At the r²SCAN level, Ta2VSn [Ama2] shows an energy above the ground-state hull of 47 meV per atom, a cohesive energy of the solid of 6.03 eV per atom, an electronic density of states at the Fermi level N(EF) of 0.93 per eV per atom, a bare Sommerfeld coefficient of 8.80 mJ/(mol K²), a theoretical density of 12.54 g cm⁻³ and a DFT+SOC formation energy of -0.076 eV per atom.

According to r²SCAN, CoIr₂Zn [R3m] has an energy above the ground-state hull of 36 meV per atom, a cohesive energy of the solid of 5.20 eV per atom, an electronic density of states at the Fermi level N(EF) of 0.64 per eV per atom, a bare Sommerfeld coefficient of 6.08 mJ/(mol K²), a theoretical density of 15.83 g cm⁻³ and a DFT+SOC formation energy of -0.089 eV per atom.

At the r²SCAN level, Mg₂MnAl₃ [Cmcm] shows an energy above the ground-state hull of 0.0 meV per atom, a cohesive energy of the solid of 3.05 eV per atom, an electronic density of states at the Fermi level N(EF) of 0.30 per eV per atom, a bare Sommerfeld coefficient of 4.20 mJ/(mol K²) and a theoretical density of 2.97 g cm⁻³.

At the r²SCAN level, Zr₂NbSi₂ [P4/mbm] shows an energy above the ground-state hull of 0.0 meV per atom, a cohesive energy of the solid of 6.34 eV per atom, an electronic density of states at the Fermi level N(EF) of 0.36 per eV per atom, a bare Sommerfeld coefficient of 4.25 mJ/(mol K²) and a theoretical density of 6.20 g cm⁻³.

According to r²SCAN, Ag2CuInS4 [I-4] has a constant-volume heat capacity at 50 K of 69.6 J/(mol K), a constant-volume heat capacity at 100 K of 121.6 J/(mol K), a constant-volume heat capacity at 200 K of 170.4 J/(mol K), a constant-volume heat capacity at 298 K of 184.8 J/(mol K), a constant-volume heat capacity at 600 K of 196.0 J/(mol K) and a constant-volume heat capacity at 1000 K of 198.4 J/(mol K).

At the r²SCAN level, Hf₄MnRu₃ [P4/mmm] shows an energy above the ground-state hull of 37 meV per atom, a cohesive energy of the solid of 6.59 eV per atom, an electronic density of states at the Fermi level N(EF) of 0.42 per eV per atom, a bare Sommerfeld coefficient of 7.92 mJ/(mol K²), a theoretical density of 13.45 g cm⁻³ and a DFT+SOC formation energy of -0.657 eV per atom.

At the r²SCAN, quasi-harmonic to first order, at constant pressure, with the electrons' part, if any level, Zn₂Sc₂O₅ [R3m] shows a Cp(300 K) from r2SCAN of 178.2 J/(mol K).

At the r²SCAN level, AgPtIrO₆ [P3̄1c] shows a vibrational entropy at 50 K of 17.1 J/(mol K), a vibrational entropy at 100 K of 52.2 J/(mol K), a vibrational entropy at 200 K of 122.4 J/(mol K), a vibrational entropy at 298 K of 182.7 J/(mol K), a vibrational entropy at 600 K of 317.7 J/(mol K) and a vibrational entropy at 1000 K of 426.6 J/(mol K).

According to r²SCAN, V₂Cr₁₃ [P1̄] has an energy above the ground-state hull of 14 meV per atom, a cohesive energy of the solid of 3.63 eV per atom, an electronic density of states at the Fermi level N(EF) of 0.51 per eV per atom, a bare Sommerfeld coefficient of 17.8 mJ/(mol K²) and a theoretical density of 6.65 g cm⁻³.

At the r²SCAN level, Ta4NbCr [P4/mmm] shows an energy above the ground-state hull of 61 meV per atom, a cohesive energy of the solid of 6.90 eV per atom, an electronic density of states at the Fermi level N(EF) of 1.08 per eV per atom, a bare Sommerfeld coefficient of 15.30 mJ/(mol K²), a theoretical density of 14.15 g cm⁻³ and a DFT+SOC formation energy of 0.048 eV per atom.

At the r²SCAN level, Sr8Mn3N8 [C2/m] shows an energy above the ground-state hull of 17 meV per atom, a cohesive energy of the solid of 4.13 eV per atom, an electronic density of states at the Fermi level N(EF) of 0.24 per eV per atom, a bare Sommerfeld coefficient of 10.6 mJ/(mol K²) and a theoretical density of 4.46 g cm⁻³.

According to r²SCAN+rVV10, Mn₃PtS₈ [R3̄m] has a constant-volume heat capacity at 50 K of 44 J/(mol K), a constant-volume heat capacity at 100 K of 126 J/(mol K), a constant-volume heat capacity at 200 K of 228 J/(mol K), a constant-volume heat capacity at 298 K of 263 J/(mol K), a constant-volume heat capacity at 600 K of 289 J/(mol K) and a constant-volume heat capacity at 1000 K of 295 J/(mol K).

According to r²SCAN, CrPt₆Cu₅ [Immm] has an energy above the ground-state hull of 11 meV per atom, a cohesive energy of the solid of 4.98 eV per atom, an electronic density of states at the Fermi level N(EF) of 0.58 per eV per atom, a bare Sommerfeld coefficient of 16.4 mJ/(mol K²), a theoretical density of 15.68 g cm⁻³ and a DFT+SOC formation energy of -0.210 eV per atom.

According to PBEsol+DMFT, AuCd-type MoPt (under biaxial strain of -1.5% in the (001) plane) has an electronic specific heat coefficient of 3.676 mJ/(mol K²).

According to PBEsol+DMFT, CoPdAu₂Sn₄ [C2/m] (under biaxial strain of -1.6% in the (100) plane) has an electronic specific heat coefficient of 12.288 mJ/(mol K²).

At the PBEsol+DMFT level, VFe₂S₄ [Cm] shows an electronic specific heat coefficient of 19.684 mJ/(mol K²).

According to r²SCAN, α-strontium cyanamide (SrCN2) has a vibrational entropy at 50 K of 8.0 J/(mol K), a vibrational entropy at 100 K of 26.0 J/(mol K), a vibrational entropy at 200 K of 60.4 J/(mol K), a vibrational entropy at 298 K of 86.0 J/(mol K), a vibrational entropy at 600 K of 140.0 J/(mol K) and a vibrational entropy at 1000 K of 185.2 J/(mol K).

At the r²SCAN level, CuSnBi [F4̄3m] (remark: doubtful: differences from other cells or methods may come from unequal k-meshes, smearings or other settings) shows an orientation-averaged linear thermal expansion coefficient αL(300 K) of 20.94 10⁻⁶/K, an overall Grueneisen parameter (T = 300 K) of 2.513, a Cp (300 K) of 77.16 J/(mol K) and an entropy at 298.15 K of 149.55 J/(mol K).

According to r²SCAN, Sr₄Pd₂Zn [Cm] has an energy above the ground-state hull of 45 meV per atom, a cohesive energy of the solid of 2.82 eV per atom, an electronic density of states at the Fermi level N(EF) of 0.46 per eV per atom, a bare Sommerfeld coefficient of 7.63 mJ/(mol K²) and a theoretical density of 4.56 g cm⁻³.

According to r²SCAN+rVV10, Sn₃As [Pmm2] has an energy above the ground-state hull of 84 meV per atom, a cohesive energy of the solid of 3.33 eV per atom, an electronic density of states at the Fermi level N(EF) of 0.39 per eV per atom, a bare Sommerfeld coefficient of 3.68 mJ/(mol K²), a theoretical density of 6.77 g cm⁻³ and a DFT+SOC formation energy of 0.036 eV per atom.

According to r²SCAN, TbNiIn₂ [Cmcm] has an energy above the ground-state hull of 0.0 meV per atom, an electronic density of states at the Fermi level N(EF) of 0.43 per eV per atom, a bare Sommerfeld coefficient of 4.08 mJ/(mol K²) and a theoretical density of 9.01 g cm⁻³.

According to r²SCAN, MoRu₂Si [P4/mmm] has a lowest zone-center optical phonon frequency (negative if imaginary) of 142.4 cm⁻¹, an orientation-averaged linear thermal expansion coefficient αL(300 K) of 7.616 10⁻⁶/K, an overall Grueneisen parameter (T = 300 K) of 2.380, a Cp (300 K) of 93.44 J/(mol K) and an entropy at 298.15 K of 110.80 J/(mol K).

At the PET-OMat, harmonic, at constant volume, on a structure that the potential relaxed and DFT didn't level, VWSi₂ [Pm] shows a constant-volume heat capacity CV at 298 K (MLIP, harmonic approximation) of 86.8 J/(mol K).

According to r²SCAN+rVV10, Ag₆SnTe₄ [Fmm2] has a vibrational entropy at 50 K of 145 J/(mol K), a vibrational entropy at 100 K of 294 J/(mol K), a vibrational entropy at 200 K of 472 J/(mol K), a vibrational entropy at 298 K of 579 J/(mol K), a vibrational entropy at 600 K of 769 J/(mol K) and a vibrational entropy at 1000 K of 909 J/(mol K).